First-principles data

With DFT (r2SCAN), we obtain for VCoSi in F-43m a phonon contribution to the Helmholtz free energy (T = 50 K) of 54 meV atom⁻¹, a phonon contribution to the Helmholtz free energy (T = 100 K) of 54 meV atom⁻¹, a phonon contribution to the Helmholtz free energy (T = 200 K) of 46 meV atom⁻¹, a phonon contribution to the Helmholtz free energy (T = 298 K) of 30 meV atom⁻¹, a phonon contribution to the Helmholtz free energy (T = 600 K) of -59 meV atom⁻¹ and a phonon contribution to the Helmholtz free energy (T = 1000 K) of -234 meV atom⁻¹.

With r2SCAN+rVV10, we obtain for Au(001) on CoSi2(111) (fluorite structure) a W_sep of 2.73 J m⁻², an effective work of adhesion min(W_sep, 2γ_metal) of 2.73 J m⁻², a Young–Dupré contact angle of 16 deg and an interlayer distance at the interface of 1.91 angstrom.

Calculations on Ho₄Sb₃Te in Pmmm with r2SCAN+rVV10 yield a cell volume per atom of 28.8 A^3/atom.

With DFT (r2SCAN), we obtain for YCoAl2 in Cmcm a phonon contribution to the Helmholtz free energy (T = 50 K) of 39 meV atom⁻¹, a phonon contribution to the Helmholtz free energy (T = 100 K) of 37 meV atom⁻¹, a phonon contribution to the Helmholtz free energy (T = 200 K) of 22 meV atom⁻¹, a phonon contribution to the Helmholtz free energy (T = 298 K) of -2 meV atom⁻¹, a phonon contribution to the Helmholtz free energy (T = 600 K) of -118 meV atom⁻¹ and a phonon contribution to the Helmholtz free energy (T = 1000 K) of -331 meV atom⁻¹.

Calculations on calcium cobalt germanide (Ca₃Co₂Ge₄) in C2/m with DFT (r2SCAN) yield an average Ca Bader charge of 1.36 e, an average Co Bader charge of -0.33 e and an average Ge Bader charge of -0.86 e.

Calculations on Sr2MgWO6 in I4/m with hybrid DFT (HSE06) yield a calculated lowest direct bandgap of 4.50 eV, a calculated E_g^SOC of 4.47 eV and a calculated E_g^dir (with SOC) of 4.48 eV. Measurements on it find an optical gap of 3.6 eV (onset of absorption, approximate).

Calculations on the single-layer WSi₂N₄/IrTe₂ interface with r2SCAN+rVV10 yield a W_ad (unrelaxed) of 0.288 J m⁻², an equilibrium interlayer distance d_eq of 3.52 angstrom, a contact work function of 5.11 eV and a change in E_vac after adding the 2D layer of -0.275 eV.

Calculations on Zr2Ni21B6 in Fm-3m with DFT (r2SCAN) yield a shortest Ni–B bond length of 2.06 angstrom, a shortest Ni–Ni distance of 2.39 angstrom and a shortest Zr–Ni bond length of 2.47 angstrom.

With DFT (r2SCAN), we obtain for ZrRh₄Zn₂In intermetallic in P4/mmm an interband imaginary permittivity ε″ at 3 eV of 17 and an interband imaginary permittivity ε″ at 5 eV of 9.5.

Calculations on NbCoIrZn in F-43m with DFT (r2SCAN) yield an interband imaginary permittivity ε″ at 3 eV of 32 and an interband imaginary permittivity ε″ at 5 eV of 10.

With AM05, we obtain for potassium cadmium aluminum sulfide (KCd₂AlS₄) in I4̄2m an E_f of -0.84 eV atom⁻¹.

With r2SCAN + spin-orbit coupling, we obtain for FePt₄ZnGa₂ intermetallic in P4/mmm an orbital moment of Pt for c-axis magnetisation of 0.018 Bohr magnetons and an orbital moment μ_L of Pt for spins parallel to the a axis of 0.021 Bohr magnetons.

Calculations on the Va_Cd–As_Te pair in cadmium telluride (CdTe) with hybrid DFT (HSE06) (remark: the host may rearrange around As_Te–v_Cd(0); the host may rearrange around As_Te–v_Cd(-1); As_Te–v_Cd can rearrange into a lower defect) yield a metastable (0/−) defect level above the top of the valence band of 0.56 eV and a metastable (0/−) defect level below the bottom of the conduction band of 0.95 eV.

With r2SCAN+rVV10, we obtain for cesium rhodium telluride (CsRhTe₂) in R3̄m an E_f of -0.72 eV atom⁻¹.

With hybrid DFT (HSE06), we obtain for calcium titanium oxide (CaTi₃O₇) in Pnma a calculated band gap E_g of 4.64 eV.

With DFT (r2SCAN), we obtain for RuCu₂Zn₈ intermetallic in C2/m a modulus of elasticity in shear of 44.3 GPa, a Young's modulus E of 119 GPa, a ν of 0.34, a mass density of 8.56 g/cm3, a bulk modulus B of 127 GPa and an A_U of 3.5.

With DFT (r2SCAN), we obtain for Mg4Au5Sn in P4/mmm a N(E_F) of 0.27 per eV per atom.

With DFT (PBEsol), we obtain for the (010) surface of RuIrCo3 in Imm2 (3.5 Å film) a density of states N(E) averaged over approximately E_F ± 0.2 eV of 1.726 states/eV per atom, a spin polarization ratio near the Fermi energy of -32.28 % and a maximum atom-resolved spin moment of 1.525 Bohr magnetons.

With PET-MAD-S 1.6+D3(BJ) (machine-learned potential), we obtain for BSeF in R3m a VRH shear modulus G of 24.92 GPa, a VRH Young's modulus of 59.90 GPa, a C11 of 163.5 GPa, a C12 of 30.56 GPa, a C13 of 3.62 GPa and a C33 of 22.94 GPa.

Calculations on gold tin germanide (Au₇Sn₂Ge₂) in C2/m with DFT (r2SCAN) yield a real part of the dielectric function at 633 nm of -21 and an imaginary relative permittivity (2nk) at 633 nm of 24.

Calculations on NaSc(CN₂)₂ in Pbcn with DFT (r2SCAN) yield a shortest C–N bond length of 1.21 angstrom, a shortest Sc–N bond length of 2.18 angstrom and a shortest Na–N bond length of 2.48 angstrom.

Calculations on MnSbO₄ in Cmmm (at a temperature of 300 K) with r2SCAN+U yield a lattice thermal conductivity κ_L in the a direction of 34 W m⁻¹ K⁻¹, a LTC along the b-axis of 12 W m⁻¹ K⁻¹ and a lattice part of the thermal conductivity along c of 68 W m⁻¹ K⁻¹.

With DFT (r2SCAN), we obtain for zirconium cobalt antimonide (Zr₁₂Co₆Sb) in Im3̄ an E_f of -0.19 eV atom⁻¹.

Calculations on a random solid solution of GdVₓAl₁₋ₓO₃ (x = 0.625) in Pnma with r2SCAN+U yield an E_f of -3.39 eV atom⁻¹.

With r2SCAN+rVV10, we obtain for Cs₃GeCl₆ in P2₁/c a V_zz at the Ge nucleus of 0.57 ×10²¹ V/m², an asymmetry parameter η of the Ge EFG tensor of 0.24, a Ge NQCC (absolute value) of 2.72 MHz and a highest Ge NQR frequency of 0.450 MHz.

Calculations on LaRhPdSnSb in P4/nmm with DFT (r2SCAN) yield a V_zz at the Sb nucleus of 0.78 ×10²¹ V/m², an asymmetry parameter η of the Sb EFG tensor of 0.00, a Sb NQCC (absolute value) of 10.2 MHz and a highest Sb NQR frequency of 3.05 MHz.

Calculations on yttrium molybdenum oxide (Y₄Mo₄O₁₁) in Pbam with r2SCAN+U yield a magnetization M of 0.00 Bohr magnetons per atom.

Calculations on In₄SbP₃ in P4̄3m with DD-r2SCANH with spin-orbit coupling yield a calculated band gap E_g of 0.63 eV.

With DFT (PBEsol), we obtain for MnCo₄In₃ intermetallic in R3̄m (+1.5% (0001) biaxial strain) a magnetization M of 0.69 Bohr magnetons per atom.

Calculations on TaPd intermetallic in P4/nmm (-3% (001) biaxial strain) with hybrid DFT (HSE06) (remark: without LO-TO splitting) yield a highest-frequency Γ mode without LO–TO splitting of 218 cm-1.

Calculations on cesium cerium yttrium telluride (Cs₃CeY₂Te₆) in C2/m with r2SCAN+rVV10 yield an electron effective mass m_n* (density of states) of 2.7 m0, an effective conduction band density of states (300 K) of 1.1e+20 cm^-3, a gap to the next-higher conduction band in the same spin channel of 0.00 eV, an energy separation to the opposite-spin conduction band minimum of 0.05 eV, a density-of-states mass m_d* for holes of 18 m0 and an effective density of states at the valence band edge at 300 K of 1.9e+21 cm^-3.

With PET-MAD-S 1.6 (machine-learned potential), we obtain for K₅HCl₄ in R3̄m a cell volume per atom of 29.6 A^3/atom.